DFT results

Calculations on the (100) surface of Ti2Co2Pd [P4/mbm] (10.1 Å film) with r²SCAN+rVV10 yield a workfunction of 4.06 eV. Calculations on a (401)-oriented intermetallic Ti₃Al₇ surface [C2/m, No. 12] with r2SCAN meta-GGA yield a workfunction of 4.44 eV. With r2SCAN meta-GGA, we obtain for the (100) surface of NdFeGe2 [P21/m] a workfunction of 3.29 eV. With r2SCAN meta-GGA, we obtain for a (100)-oriented intermetallic MgHf₂Pt₂ surface [P4/mbm, No. 127] (top layer Mg, then Pt) a workfunction of 4.02 eV.